Simulation summary

r2SCAN+rVV10 run on HfSe4Zr (P2/m, #10) finished: conventional cell volume (6 atoms) = 152.5 Å³
r²SCAN run on fcc Ga finished: cell volume V = 71.56 Å³, number of atoms in the cell = 4
r²SCAN run on GeHf2Si2V (Cmmm, #65) finished: unit cell volume (Z = 2) = 194.8 Å³
rev-vdW-DF2 run on InSiTe3 (P-31m, #162) finished: volume of the unit cell = 312.0 Å³, number of atoms in the cell = 10, volume per atom = 31.20 Å³
r2SCAN+rVV10 run on KMo3Te3 (P63/m) finished: volume of the conventional unit cell (Z = 2) = 369.3 Å³
r²SCAN run on PS5Sc7 (Cmcm, #63) finished: cell volume V (Z = 4) = 944.3 Å³
MACE-MPA-0 (machine-learned potential) run on Mo4Nb3W (P4/mmm, #123) finished: volume of the conventional unit cell = 133.1 Å³, number of formula units Z = 1
r²SCAN run on YCo(CN)6 (P63/mmc) finished: unit-cell volume = 618.8 Å³, number of formula units Z = 2, volume per atom = 22.10 Å³
r²SCAN run on NbRu6Y5 (Immm, #71) finished: unit-cell volume (Z = 2) = 451.9 Å³
r2SCAN+rVV10 run on BaSrGdBiO6 (P21) finished: volume of the unit cell (Z = 2) = 310.2 Å³
HSE06 run on Hf2NSn (R3m, #160) finished: unit cell volume (hexagonal axes, 12 atoms) = 199.4 Å³, volume per atom = 16.62 Å³
PBEsol run on Al2Ga4Pd3Ru3 (C2/m, #12) finished: conventional cell volume (Z = 2) = 329.5 Å³
B3LYP run on marcasite FeTe2 (Pnnm) finished: volume of the unit cell = 137.2 Å³, number of atoms in the cell = 6
PET-OMat-S (machine-learned potential) run on C4CaO4 (I41/amd, #141) finished: cell volume = 501.0 Å³, number of atoms in the cell = 36, volume per atom = 13.92 Å³
PW91 run on hexagonal close-packed Pd finished: cell volume = 30.71 Å³, number of atoms in the cell = 2, volume per atom = 15.35 Å³
MACE-MPA-0 (machine-learned potential) run on Sc2InTe (R3m) finished: unit cell volume (hexagonal axes) = 305.2 Å³, number of formula units Z = 3, volume per atom = 25.43 Å³
PBEsol run on BiCa2NbO6 (R3, #146) finished: unit-cell volume (hexagonal axes) = 423.9 Å³, number of formula units Z = 3
SevenNet-l3i5 (machine-learned potential) run on CuO2Zn (P-4m2, #115) finished: conventional cell volume = 48.43 Å³, number of atoms in the cell = 4
PET-OMat-S (machine-learned potential) run on Mn2Al3Ga3 (Cmm2) finished: volume of the unit cell (16 atoms) = 230.6 Å³, volume per atom = 14.41 Å³
rev-vdW-DF2 run on InGaSeTe (R3m) finished: unit cell volume (hexagonal axes) = 371.6 Å³, number of atoms in the cell = 12, volume per atom = 30.97 Å³
r²SCAN run on Co2RhSi (P-3m1, #164) finished: cell volume (Z = 2) = 98.24 Å³
PET-OMat-S (machine-learned potential) run on moganite (SiO2) (C2/c) finished: unit cell volume (Z = 12) = 493.2 Å³
LDA run on InGaSe2 (R3m) finished: cell volume V (hexagonal axes) = 311.7 Å³, number of formula units Z = 3
PBE+D3 run on hexagonal GaTe (P63/mmc, #194) finished: volume of the conventional unit cell = 249.0 Å³, number of formula units Z = 4